Computed values

r2SCAN + SOC predicts that Cu2Bi2O2SeS [P4mm, #99] (remark: The undoped crystal's own electrons and holes change the coefficient by 10 μV/K or more up to 10¹⁸ per cm³ at 300 K, up to 10¹⁹ at 600 K and up to 10²⁰ at 900 K, and the second set's often at heavier doping and lower temperature too. Those values, of which some even have their sign reversed, hang on the gap, and on giving electrons and holes the same relaxation time. r2SCAN usually makes a gap too narrow. HSE06 gives these bands a gap of 0.82 eV) has a Seebeck coefficient S of the undoped material at 300 K of -249 μV/K, a Seebeck coefficient S of the undoped material at 600 K of -161 μV/K and a Seebeck coefficient S of the undoped material at 900 K of -143 μV/K.

DFT (r2SCAN) gives Ni2TaZr3 [Fmm2, #42] a DOS at E_F with SOC of 0.82 per eV per atom and a cohesive energy E_c including the spin-orbit interaction of 5.83 eV/atom.

r2SCAN+rVV10 predicts that SnRuSb6 [C2/m, #12] has a Ru 4d orbital occupancy per atom of 7.6, a band center ε_4d − E_F of occupied Ru states of -2.42 eV, a Sn 5s orbital occupancy per atom of 1.5, a band center ε_5s − E_F of occupied Sn states of -7.75 eV, a Sn 5p orbital occupancy per atom of 2.5 and a band center ε_5p − E_F of occupied Sn states of -4.16 eV.

DFT (r2SCAN) predicts that InZnHf4C2 [P-6m2, #187] has a DOS at the Fermi level of 0.41 per eV per atom.

r2SCAN-L gives the point defect Sb(Ge) (site 2 of 2) in ordered CoGe0.5Si0.5 [R3, #146] (1 in 8) (remark: doubtful: it includes the strain energy of another functional's geometry) a ΔE_sub of 1.40 eV.

DFT (r2SCAN) gives Sc2Pd2Zn3 [C2/m] an imaginary part of the dielectric constant due to interband transitions at 0.5 eV of 80, an imaginary part of the dielectric constant due to interband transitions at 0.75 eV of 52, an imaginary part of the dielectric constant due to interband transitions at 1 eV of 38, an imaginary part of the dielectric constant due to interband transitions at 1.25 eV of 30, an imaginary part of the dielectric constant due to interband transitions at 1.5 eV of 20 and an imaginary part of the dielectric constant due to interband transitions at 2 eV of 14.

DFT (PBEsol) predicts that SnCaAg2S4 [I-42m, #121] has a lowest zone-center optical phonon frequency (negative if imaginary) of 33.79 cm^-1.

r2SCAN+rVV10 gives riotintoite (Al(SO4)(OH)·3H2O) a hole eff. mass (20° from [101]) of 14 m₀, a hole eff. mass (2° from [11−1]) of 20 m₀ and a hole eff. mass (13° from [1−1−1]) of 46 m₀.

DFT (r2SCAN) gives CuMg2 [Fddd, #70] (spin-orbit: if heavy) a phonon-limited resistivity at 300 K along the most conductive direction (r2SCAN, with any spin-orbit correction) of 5.25 μΩ cm, a ratio of worst-direction to best-direction resistivity in r2SCAN, after any SOC correction of 1.41, a phonon contribution to the resistivity at 77 K from Ziman's formula with the r2SCAN functional and any spin-orbit coupling (SOC) correction of 0.90 μΩ cm, a relative increase in electron-phonon resistivity with temperature at 300 K in r²SCAN (spin-orbit correction included, if any) of 0.370 % per K, an electron Drude lifetime τ_D at T = 300 K from r2SCAN, with spin–orbit correction if any of 23.4 fs and an unscreened plasma frequency (r2SCAN, spin-orbit corrected where applicable) of 5.76 eV.

DFT (r2SCAN) predicts that Pt5Pd3 [R-3m, #166] has a μ_0M_s of 0.055 T and a spin polarization P at the Fermi energy of -7 %.

hybrid DFT (HSE06) predicts that GaZnAsS [R3m, #160] (-1.6% biaxial strain in the (0001) plane) has an out-of-plane strain normal to (0001) of 0.816 %.

DFT (r2SCAN) predicts that La3Y5O12 [P1] has an E_above_hull of 26 meV/atom, a cohesive energy of 7.10 eV/atom and a crystallographic density D_x of 5.40 g/cm³.

r2SCAN+rVV10 predicts that ordered Ba0.5Ca0.5S [R-3m, #166] has a bulk/shear modulus ratio of 1.66, a longitudinal sound velocity of 5.13 km/s, a v_t of 2.97 km/s, a mean acoustic wave velocity of 3.29 km/s, a Debye temperature θ_D of 325 K and a minimal lattice thermal conductivity (k_min) of 0.68 W/m-K.

DFT (PBEsol) predicts that Al2GaInN4 [Pmm2, #25] has an E_f of -0.83 eV/atom.

hybrid DFT (HSE06) predicts that MgCs2SiS4 [P2/c, #13] has a computed E_g^dir of 4.27 eV, a crystallographic density D_x of 2.84 g/cm³ and an energy relative to competing phases of -4 meV/atom.

DFT (PBEsol) gives Ga2Y3N5 [C2/m] an E_f of -1.08 eV/atom.

DFT (r2SCAN) gives InTaO4 (indium tantalate) [C2/m, #12] a computed VBM–CBM gap of 4.34 eV.

r2SCAN+rVV10 predicts that amorphous germanium-arsenic-sulfur (29 at.% Ge, 34 at.% As and 37 at.% S) (remark: a learned potential made the glass) has a high-frequency dielectric constant ε_∞ of 8.50 and an ε(0) of 11.6.

DFT (r2SCAN) gives a self-localized electron in Th2Se5 [Pbcn, #60] (remark: no self-trapped carrier was found) a polaron self-trapping energy of 0.00 eV.

DFT (r2SCAN) predicts that CrZr4 [I4/m, #87] has a partial DOS of Zr 4d states at E_F per eV and Zr atom of 1.16 and a partial DOS of Cr 3d states at E_F per eV and Cr atom of 0.52.

DFT (r2SCAN) predicts that AgCuTi4 [P4/mmm, #123] has a volume of 16.1 Å3/atom.

r2SCAN+rVV10 predicts that a-Si27Al5Zr3.5Y3.1O38.1N23.3 (remark: a learned potential made the glass; this method failed its lab check; its conductivities tend to be low) has a k_AF (T = 100 K) of 0.424 W/m-K, a k_AF (T = 150 K) of 0.635 W/m-K, a k_AF (T = 200 K) of 0.792 W/m-K, a k_AF (T = 250 K) of 0.908 W/m-K, a k_AF (T = 400 K) of 1.11 W/m-K and a k_AF (T = 500 K) of 1.19 W/m-K.

r2SCAN+rVV10 predicts that TlErP2Se6 [P21] has an average Bader charge of Tl of 0.60 e, an average Bader charge of Er of 1.90 e, an average Bader charge of P of 0.42 e and an average Bader charge of Se of -0.56 e.

hybrid DFT (HSE06) gives the ordered Mg0.25Zn0.75S (110) surface [P-43m, #215] (MgZnS2-terminated, with Zn2S2 beneath, from the bulk band edges) a surface ionisation energy of 6.71 eV.

BEEF-vdW gives Ta3As [Pm-3n] (on the lattice of V3As) (remark: doubtful) a density of states within about 0.2 eV of the Fermi energy of 0.351 states/eV per atom.

r2SCAN+U gives CaMg6NiO8 [P4/mmm] (at 600 K) a third- to second-order force ratio F_3/F_2 in percent at classical thermal displacements of 19 and a percentage of the inverse lifetime of heat-carrying phonons due to four-phonon collisions of 12.

DFT (r2SCAN) gives langasite-type SnGa5La3O14 a bulk/shear modulus ratio of 2.92, a longitudinal sound velocity of 5.79 km/s, a v_t of 2.81 km/s, a mean acoustic wave velocity of 3.16 km/s, a Debye temperature θ_D of 396 K and a minimal lattice thermal conductivity (k_min) of 1.1 W/m-K.

r2SCAN+rVV10 with HSE06 band edges gives Zr vacancy in ZrSe3 [P21/m] a number of unpaired spins in charge state 0 of 2, a number of unpaired spins in charge state -1 of 1 and a number of unpaired spins in charge state -2 of 0.00.

r2SCAN+rVV10 gives C13H17NO3 [Cc] an electron effective mass m_e* at 18° to [10−1] of 4.1 m₀, an effective mass of electrons along the crystallographic b axis of 8.1 m₀ and an electron effective mass m_e* at 8° to [101] of 18 m₀.

hybrid DFT (HSE06) gives PaLiK2O4 [P2/m, #10] a computed VBM–CBM gap of 4.99 eV.

DFT (PBEsol) gives NiYGe2 [R-3m, #166] a volume of 17.2 Å3/atom.

r2SCAN+rVV10 gives the La2PbTe4 (100) surface [I-42d, #122] an E_surf of 0.51 J m⁻².